Simulation summary

With DFT-r2SCAN, we obtain for scheelite calcium tungstate (CaWO4) a CV,m at 50 K of 21.0 J/(mol K), a CV,m at 100 K of 52.8 J/(mol K), a CV,m at 200 K of 91.8 J/(mol K), a CV,m at 298 K of 112.2 J/(mol K), a CV,m at 600 K of 136.2 J/(mol K) and a CV,m at 1000 K of 144.6 J/(mol K). When CaWO4 (I41/a) is measured, the heat capacity is 110 J/(mol K) (tetragonal).
With DFT-r2SCAN, we obtain for ZnLaSbO (P4/nmm, no. 129) a CV,m at 50 K of 34.8 J/(mol K), a CV,m at 100 K of 63.6 J/(mol K), a CV,m at 200 K of 85.6 J/(mol K), a CV,m at 298 K of 92.4 J/(mol K), a CV,m at 600 K of 97.6 J/(mol K) and a CV,m at 1000 K of 99.2 J/(mol K).
With r²SCAN+rVV10, we obtain for Ti3Pb2O8 (C2/m, no. 12) a CV,m at 50 K of 56 J/(mol K), a CV,m at 100 K of 113 J/(mol K), a CV,m at 200 K of 204 J/(mol K), a CV,m at 298 K of 255 J/(mol K), a CV,m at 600 K of 303 J/(mol K) and a CV,m at 1000 K of 316 J/(mol K).
With DFT-r2SCAN, we obtain for barium tetraborate (BaB4O7) (Pnma, no. 62) a CV,m at 50 K of 16 J/(mol K), a CV,m at 100 K of 44 J/(mol K), a CV,m at 200 K of 106 J/(mol K), a CV,m at 298 K of 157 J/(mol K), a CV,m at 600 K of 242 J/(mol K) and a CV,m at 1000 K of 276 J/(mol K).